{"compound": "MgCdTe2 (magnesium cadmium telluride)", "space_group": "R3m", "method": "SevenNet-l3i5 (machine-learned potential)", "unit cell volume (hexagonal axes) [Å³]": 426.0, "number of formula units Z": 3, "volume per atom [Å³]": 35.50}
{"compound": "ferroelectric NbLiO3", "space_group": "R3c", "method": "GGA-PBEsol", "unit cell volume (hexagonal axes, Z = 6) [Å³]": 315.2}
{"compound": "GeS", "space_group": "P63mc", "method": "rVV10", "unit cell volume (4 atoms) [Å³]": 93.03, "volume per atom [Å³]": 23.26}
{"compound": "Ho3CBi", "space_group": "Pm-3m", "method": "r2SCAN+rVV10", "unit cell volume [Å³]": 114.0, "number of atoms in the cell": 5}
{"compound": "Mn2Co3Ir", "space_group": "P3m1", "method": "r²SCAN", "unit cell volume (Z = 1) [Å³]": 75.84}
{"compound": "Gd2Te4O11", "space_group": "C2/c", "method": "r²SCAN", "unit cell volume (68 atoms) [Å³]": 1013, "volume per atom [Å³]": 14.89}
{"compound": "ZnCd2S2Se", "space_group": "I4mm", "method": "r²SCAN", "unit cell volume (Z = 2) [Å³]": 241.1}
{"compound": "Ti2Sr2P2OF2", "space_group": "I4/mmm", "method": "GGA-PBEsol", "unit cell volume [Å³]": 298.3, "number of formula units Z": 2, "volume per atom [Å³]": 16.57}
{"compound": "SnGeSe4", "space_group": "Cmmm", "method": "LDA", "unit cell volume (12 atoms) [Å³]": 297.1}
{"compound": "NaNbS2 (sodium niobium sulfide)", "space_group": "P63/mmc", "method": "r²SCAN", "unit cell volume [Å³]": 143.0, "number of atoms in the cell": 8, "volume per atom [Å³]": 17.88}
{"compound": "BeHg4SeTe4", "space_group": "R3m", "method": "r2SCAN+D3(BJ)-ATM", "unit cell volume (hexagonal axes) [Å³]": 936.9, "number of formula units Z": 3, "volume per atom [Å³]": 31.23}
{"compound": "CaMgCu intermetallic", "space_group": "P21/c", "method": "r²SCAN", "unit cell volume [Å³]": 276.1, "number of formula units Z": 4}
{"compound": "Ta2Zn3Al14Ge (tantalum zinc aluminum germanide)", "space_group": "P4/nmm", "method": "r²SCAN", "unit cell volume [Å³]": 629.2, "number of formula units Z": 2}
{"compound": "Ca3Ga2Sb4 (calcium gallium antimonide)", "space_group": "C2/c", "method": "r²SCAN", "unit cell volume (Z = 4) [Å³]": 1072}
{"compound": "Sr2Zn3 intermetallic", "space_group": "P-3m1", "method": "r²SCAN", "unit cell volume [Å³]": 148.7, "number of atoms in the cell": 5}
{"compound": "Ca3ZnF8", "space_group": "Pm-3m", "method": "r²SCAN", "unit cell volume [Å³]": 151.2, "number of formula units Z": 1}
{"compound": "W5Ti3 intermetallic", "space_group": "Pm", "method": "r²SCAN", "unit cell volume (Z = 1) [Å³]": 129.5}
{"compound": "ErAgSe2 (erbium silver selenide)", "space_group": "P212121", "method": "r²SCAN", "unit cell volume (16 atoms) [Å³]": 389.4}
{"compound": "NaBiS2 (sodium bismuth sulfide)", "space_group": "R-3m", "method": "r²SCAN", "unit cell volume (hexagonal axes) [Å³]": 287.5, "number of formula units Z": 3}
{"compound": "MoRu2 intermetallic", "space_group": "P63/mmc", "method": "GGA-PBEsol", "unit cell volume [Å³]": 83.88, "number of atoms in the cell": 6}
{"compound": "LaV2CoIr intermetallic", "space_group": "Cmcm", "method": "MACE-MPA-0 (machine-learned potential)", "remark": "doubtful: it relaxed to a cell whose proportions differ from the given one's by over 8%", "unit cell volume [Å³]": 355.8, "number of atoms in the cell": 20}
{"compound": "In2Ba4Te2Se5", "space_group": "P4/mbm", "method": "r2SCAN+rVV10", "unit cell volume [Å³]": 842.4, "number of formula units Z": 2}
{"compound": "Bi3Cs3Te2SSe3", "space_group": "Cm", "method": "HISS", "unit cell volume (Z = 2) [Å³]": 858.1}
{"compound": "Ba4HfAs4 (barium hafnium arsenide)", "space_group": "P42/nmc", "method": "r2SCAN+rVV10", "unit cell volume (Z = 2) [Å³]": 629.3, "volume per atom [Å³]": 34.96}
{"compound": "ThMg3Rh4 intermetallic", "space_group": "R-3m", "method": "r²SCAN", "unit cell volume (hexagonal axes, Z = 3) [Å³]": 402.7, "volume per atom [Å³]": 16.78}
{"compound": "YNiCuSi2 (yttrium nickel copper silicide)", "space_group": "I-4m2", "method": "BLYP", "unit cell volume (10 atoms) [Å³]": 161.7}
{"compound": "Cu3Au-type Rh3Hf", "method": "r2SCAN+D3", "unit cell volume (Z = 1) [Å³]": 59.28, "volume per atom [Å³]": 14.82}
{"compound": "Cs2Si2Te5", "space_group": "P213", "method": "r2SCAN+rVV10", "unit cell volume [Å³]": 3027, "number of formula units Z": 8, "volume per atom [Å³]": 42.04}
{"compound": "Mg3BN3", "space_group": "P4/mmm", "method": "WC", "unit cell volume [Å³]": 76.31, "number of atoms in the cell": 7}
{"compound": "NbRu5Al4 intermetallic", "space_group": "P4/mmm", "method": "revTPSS", "unit cell volume (Z = 1) [Å³]": 138.1}
{"compound": "NaBeP (sodium beryllium phosphide)", "space_group": "P63/mmc", "method": "GGA-PBEsol", "unit cell volume (Z = 2) [Å³]": 101.0, "volume per atom [Å³]": 16.84}
{"compound": "WMoO4", "space_group": "Imm2", "method": "GGA-PBEsol", "unit cell volume (12 atoms) [Å³]": 202.3}